Calculated properties

DFT (r2SCAN) predicts that Ba4SnP in P4/mmm has a Ba 5d partial density of states at the Fermi level per eV per Ba atom of 0.33, a Sn 5s partial density of states at the Fermi level per eV per Sn atom of 0.014, a Sn 5p partial density of states at the Fermi level per eV per Sn atom of 0.075 and a P 3p partial density of states at the Fermi level per eV per P atom of 0.033.
DFT (r2SCAN) predicts that GdPd3As2 in C2/m, no. 12 has a Gd 5d partial density of states at the Fermi level per eV per Gd atom of 0.45, a Gd 4f partial density of states at the Fermi level per eV per Gd atom of 0.058, a Pd 4d partial density of states at the Fermi level per eV per Pd atom of 0.34, an As 4s partial density of states at the Fermi level per eV per As atom of 0.030 and an As 4p partial density of states at the Fermi level per eV per As atom of 0.41.
DFT (r2SCAN) gives Ca3LaIn2 in Pmc2_1, no. 26 a Ca 3d partial density of states at the Fermi level per eV per Ca atom of 0.48, a La 5d partial density of states at the Fermi level per eV per La atom of 0.99, a La 4f partial density of states at the Fermi level per eV per La atom of 0.11, an In 5s partial density of states at the Fermi level per eV per In atom of 0.019 and an In 5p partial density of states at the Fermi level per eV per In atom of 1.03.
DFT (r2SCAN) predicts that Sc2FeC2 in Pnma, no. 62 has a Sc 3d partial density of states at the Fermi level per eV per Sc atom of 0.37, a Fe 3d partial density of states at the Fermi level per eV per Fe atom of 0.50 and a C 2p partial density of states at the Fermi level per eV per C atom of 0.18.
DFT (r2SCAN) predicts that BaMg9Zn2 in I4_1/amd, no. 141 has a Ba 5d partial density of states at the Fermi level per eV per Ba atom of 0.87 and a Zn 3d partial density of states at the Fermi level per eV per Zn atom of 0.004.
r²SCAN+rVV10 gives La4GeAs2Se in P2/m, no. 10 a La 5d partial density of states at the Fermi level per eV per La atom of 0.12, a La 4f partial density of states at the Fermi level per eV per La atom of 0.024, a Ge 4s partial density of states at the Fermi level per eV per Ge atom of 0.001, a Ge 4p partial density of states at the Fermi level per eV per Ge atom of 0.28, an As 4s partial density of states at the Fermi level per eV per As atom of 0.001 and an As 4p partial density of states at the Fermi level per eV per As atom of 0.063.
DFT (r2SCAN) predicts that La3OS2 in P-3m1 has a La 5d partial density of states at the Fermi level per eV per La atom of 0.68, a La 4f partial density of states at the Fermi level per eV per La atom of 0.18, an O 2p partial density of states at the Fermi level per eV per O atom of 0.049 and a S 3p partial density of states at the Fermi level per eV per S atom of 0.061.
DFT (r2SCAN) predicts that Pb2InGeS5 in Cmc21 has a Pb 6s partial density of states at the Fermi level per eV per Pb atom of 0.003, a Pb 6p partial density of states at the Fermi level per eV per Pb atom of 0.13, an In 5s partial density of states at the Fermi level per eV per In atom of 0.25, an In 5p partial density of states at the Fermi level per eV per In atom of 0.017, a Ge 4s partial density of states at the Fermi level per eV per Ge atom of 0.11 and a Ge 4p partial density of states at the Fermi level per eV per Ge atom of 0.067.